Simulation summary

r2SCAN gives Pt4Rh4Ru (I4/mmm, No. 139) a net moment per formula unit of 2.14 μB.
r2SCAN gives RbGeCl3 (Pnma, No. 62) a net moment per formula unit of 0.00 μB.
r2SCAN+rVV10 predicts that VMnInF6 (P312, No. 149) (remark: another spin order may be lower) has a net moment per formula unit of 7.00 μB.
r2SCAN gives Co2Y2GeSiC (Cm, No. 8) a net moment per formula unit of 0.00 μB.
r2SCAN+rVV10 gives Li2RbI3 (Pmn21, No. 31) a net moment per formula unit of 0.00 μB.
optB88-vdW predicts that PdNiCo6Fe (Cm, No. 8) (remark: another spin order may be lower) has a net moment per formula unit of 13.45 μB.
PBE gives KGdTe4 (P4/nbm) a net moment per formula unit of 0.00 μB.
r2SCAN predicts that Mn2PBr (Cm) has a net moment per formula unit of 0.00 μB.